First-principles data

Crystal & Symmetry & Functional & net magnetic moment [μB per formula unit] \\
\hline
monoclinic SrCoCmSbO6 & Cm & r2SCAN+U & 0.00 \\